DFT results

1. MnPd7P2 in I4/mmm: DFT-r2SCAN permittivity at 633 nm (ε1) -2.0, permittivity at 633 nm (ε2) 21
2. α-quartz silica in P3₂21, Hf_Si-Oᵢ complex: PBE0 (remark: Hf_Si–O_i(+1) is lower with its parts further apart) transition level above valence band (+2/+1) 1.55 eV, transition level above valence band (+1/0) 1.82 eV
3. Y₂MnS₄ in Fd3̄m: PBEsol+DMFT largest lasting moment of a d shell in the paramagnet 4.745 μB, largest instantaneous moment of a d shell 4.772 μB
4. Y₃Ag₃Au₂ in P6̄2m: DFT-r2SCAN nearest neighbours (Ag–Ag) 2.91 Å, nearest neighbours (Y–Au) 2.96 Å
5. Ce₃NbO₄S₃ in Pbam: DFT-r2SCAN volume 18 Å³ per atom
6. Cd₂Zn₃SSe₄ in C2, Se_S⁰ defect, periodic cell with 40 atoms: DFT-HSE06 mean outward shift of the defect site's first shell of neighbours 0.087 Å, largest shift of a host atom 0.098 Å
7. LiMg2RuH7 in P63/mmc: DFT-HSE06 theoretical band gap 4.5 eV
8. ordered ZnTe₀.₂Se₀.₈ in I4̄m2, for T = 600 K: DFT-r2SCAN cubic forces at classical thermal displacements percent of harmonic 30, four phonon percent of heat carrying phonons scattering 27, tunnelling percent of conductivity 5
9. AgH₄Te in C2/m: r²SCAN+rVV10 energy above hull 68 meV/atom, cohesive energy 2.46 eV/atom, density 4.24 g/cm³, formation energy with spin-orbit coupling 0.046 eV/atom
10. ordered Ga₀.₆Al₀.₄As in I4̄m2: DFT-r2SCAN lowest optical phonon at the zone centre (negative if imaginary) 63.74 cm⁻¹, mean lattice thermal conductivity at 300 K 34.40 W/(m K), lattice thermal conductivity across the c axis at 300 K 39.65 W/(m K), mean lattice thermal conductivity at 300 K with a single isotope of each element 35.02 W/(m K)
11. PbFCl-type CaHCl in P4/nmm, holes: HSE06 + SOC Seebeck coefficient at 900 K (doping 1e+18 per cm³) 798 μV/K, Seebeck coefficient at 900 K (doping 1e+19 per cm³) 599 μV/K, Seebeck coefficient at 900 K (doping 1e+20 per cm³) 400 μV/K, Seebeck coefficient at 900 K (doping 1e+21 per cm³) 199 μV/K
12. HgGa₄Sb₄Se in R3m: r²SCAN+rVV10 states at Fermi level with spin-orbit coupling 0.001 per eV per atom
13. La3Cu4 in Cmcm: r²SCAN, from the Fermi surface mean plasma frequency 2.85 eV
14. Nb₉Bi₂S₁₆ in Cm, pair arrangement: intermediate: rMS-RPBEl (remark: doubtful: it includes the strain energy of another functional's geometry) interaction energy of the pair (negative for attraction) 0.219 eV
15. ordered Sc₁.₅In₀.₅N in P6₃/mmc: DFT-HSE06 theoretical band gap with spin-orbit coupling 0.00 eV
16. Au5Ag4Bi in P3m1: DFT-PBEsol volume 20 Å³ per atom
17. SrMgSb₂ in Pnma: r²SCAN+rVV10 theoretical band gap 0.0 eV
18. ThPdAl in P6̄2m: DFT-r2SCAN volume 21 Å³ per atom
19. InGa5Te3Se3 in Cm, +1% uniaxial strain along [010]: rVV10 volume 29 Å³ per atom
20. germanium, In_Ge defect, under the most favorable growth conditions for the defect: r²SCAN with HSE06 band edges formation energy with Fermi level at valence band top (charge 0) 0.80 eV, formation energy with Fermi level at valence band top (charge -1) 0.86 eV
21. interfacial gallium impurity on silicon lattice sites, epitaxial CoSi₂(111) on Si(111), type B, 1.95 x 10^14 cm^-2: DFT-r2SCAN (remark: the contact is strongly strained; an idealized interface; this method failed its lab check) energy relative to the main interface site (in place of Si, in the third atomic layer of CoSi2) 0.41 eV, energy relative to the main interface site (in place of Co, in the interior of CoSi2) 0.74 eV, energy relative to the main interface site (in place of Si, in the interior of CoSi2) 0.60 eV
22. TaCo2As3 in P63/mmc: r²SCAN+rVV10 net magnetic moment 0.0 μB per atom
23. magnesium tantalate in P321: DFT-r2SCAN (remark: signs depend on the cell's orientation) electrons' part of the Pockels coefficient (r41) 0.00 pm/V, electrons' part of the Pockels coefficient (r11) 0.08 pm/V
24. Ca3La4, (101) film, about 11 Å thick ({771} on the underlying cubic axes): DFT-PBEsol lattice constant a 3.713 Å, lattice constant b 37.68 Å, mean distance to the nearest neighbour 3.524 Å, height between the outermost atoms 9.969 Å